formula; symmetry; case; method; remark; result
K3Tl3SnBr8; R-3m; -; r²SCAN+rVV10; -; "minimum tin–bromine bond distance d_min 3.00 Å; minimum potassium–bromine bond distance d_min 3.24 Å; minimum thallium–bromine bond distance d_min 3.31 Å"
Pt3Sn2Sb; Cmcm; -; r²SCAN; -; "platinum 5d occupation number per atom 9.0; occupied Pt 5d band center relative to the Fermi level -3.94 eV; tin 5s occupation number per atom 1.5; occupied Sn 5s band center relative to the Fermi level -7.85 eV; tin 5p occupation number per atom 2.5; occupied Sn 5p band center relative to the Fermi level -3.96 eV"
MgTi2CoIr2Al2; P-4m2; -; r²SCAN; -; "aluminum 3p occupation number per atom 2.7; occupied Al 3p band center relative to the Fermi level -3.48 eV"
Cu4HfO4; Immm; -; r²SCAN; -; computed minimum direct band gap 1.71 eV
Rb2NaEuBr6; Fm-3m; -; r²SCAN+rVV10; -; separation of the two highest valence bands in the VBM spin channel 0.00 eV
ZrGeO4 (001) on LiTa3O8 (010); -; -; r²SCAN+rVV10; -; "work of separation 2.08 J/m²; minimum interfacial distance 2.14 Å; interface dipole -0.369 eV"
Cd2CoNpO6; P21/c; -; r²SCAN+U; -; enthalpy of formation -2.06 eV/atom
Sc4Ag3In2; C2/m; -; r²SCAN; -; net magnetization 0.00 μB/atom
RuCuZn4; Cmmm; -; r²SCAN; -; "imaginary part of the dielectric constant due to interband transitions at 0.5 eV 60; imaginary part of the dielectric constant due to interband transitions at 0.75 eV 22; imaginary part of the dielectric constant due to interband transitions at 1 eV 11; imaginary part of the dielectric constant due to interband transitions at 1.25 eV 10; imaginary part of the dielectric constant due to interband transitions at 1.5 eV 16; imaginary part of the dielectric constant due to interband transitions at 2 eV 15"
MgHf2Pd2; P4/mbm; -; r²SCAN; -; "R at λ = 450 nm 52 %; R at λ = 550 nm 54 %; R at λ = 633 nm 55 %; R at λ = 650 nm 55 %"
Ca2Au3InAl4; P-4m2; -; r²SCAN; -; "elastic tensor component C11 121 GPa; elastic tensor component C12 46.5 GPa; elastic tensor component C13 71.4 GPa; elastic tensor component C33 121 GPa; elastic tensor component C44 31.1 GPa; elastic tensor component C66 28.2 GPa"
Cu2Sb; P4/nmm; holes; r²SCAN + spin-orbit coupling; The undoped crystal's own electrons and holes change the coefficient by 10 μV/K or more up to 10²¹ per cm³ at 300 K, up to 10²¹ at 600 K and up to 10²¹ at 900 K, and the second set's often at heavier doping and lower temperature too. Those values hang on the overlap, and on giving electrons and holes the same relaxation time. r2SCAN can close a real gap; "maximum PF/τ at 300 K 0.28 ×10¹⁰ W/(m K² s); maximum PF/τ at 600 K 0.95 ×10¹⁰ W/(m K² s); maximum PF/τ at 900 K 2.3 ×10¹⁰ W/(m K² s)"